FeMnY₂O₆ (P2₁/c) by r2SCAN+U => site magnetic moment (max.) 3.94 μ_B, saturation magnetization 0.00 T, energetic preference for ferromagnetism over the lowest-lying alternative ordering -73.2 meV per magnetic atom
Mg6Ni3Ru (R32) by DFT-r2SCAN => site magnetic moment (max.) 0.99 μ_B, saturation magnetization 0.18 T, magnitude of the spin polarisation P at the Fermi energy 17 %, energetic preference for ferromagnetism over the lowest-lying alternative ordering 5 meV per magnetic atom
CeNiIrH2 (P63/mmc) by DFT-r2SCAN (remark: the magnetic order is undecided) => site magnetic moment (max.) 0.89 μ_B, saturation magnetization 0.17 T, magnitude of the spin polarisation P at the Fermi energy 79 %, energetic preference for ferromagnetism over the lowest-lying alternative ordering 4 meV per magnetic atom
FeMnBa₂O₆ (R3̄m) by PBE+U => site magnetic moment (max.) 3.83 μ_B, saturation magnetization 0.35 T, energetic preference for ferromagnetism over the lowest-lying alternative ordering -14 meV per magnetic atom
ZnNiFeV (F4̄3m) by DFT-r2SCAN => site magnetic moment (max.) 2.13 μ_B, saturation magnetization 0.00 T, magnitude of the spin polarisation P at the Fermi energy 0.0 %
Ti₂Zr₃Si₃ (P6₃/mcm) by DFT-r2SCAN => site magnetic moment (max.) 0.27 μ_B, saturation magnetization 0.00 T, magnitude of the spin polarisation P at the Fermi energy 0.0 %, energetic preference for ferromagnetism over the lowest-lying alternative ordering -5 meV per magnetic atom
FeLi₂TeO₆ (P1) by r2SCAN+U => site magnetic moment (max.) 3.36 μ_B
CrLaBaS₄ (I4mm) by r2SCAN+rVV10 => site magnetic moment (max.) 2.61 μ_B, saturation magnetization 0.00 T, energetic preference for ferromagnetism over the lowest-lying alternative ordering -41 meV per magnetic atom